DFT results

We ran r²SCAN+rVV10 on trigonal Co2AlSi2 (P-3m1) and found that its field gradient Vzz at Al is 4.17 10²¹ V/m², its asymmetry η of the gradient at Al is 0.00, its frequency of ²⁷Al's highest NQR line is 4.44 MHz and its quadrupole coupling of ²⁷Al is 14.79 MHz. We ran DFT (PBE) on rhombohedral La2RuAl3 (R-3m) (element: Al) and found that its field gradient Vzz at Al is -1.40 10²¹ V/m², its asymmetry η of the gradient at Al is 0.94, its quadrupole coupling of ²⁷Al is 4.95 MHz and its frequency of ²⁷Al's highest NQR line is 1.32 MHz.